Simulation summary

- BaBrSe in Immm, ε_[010] = -4.5%, uniaxial: r2SCAN meta-GGA lowest optical phonon at the zone centre (negative if imaginary) 42.36 cm⁻¹, mean electronic relative permittivity 3.712, long-wavelength refractive index (mean over directions) 1.927
- NbRu6Si4W in I4/mmm, under an applied pressure of 2 GPa: PET-OMat-S (machine-learned potential) lowest optical phonon at the zone centre (negative if imaginary) 61.76 cm⁻¹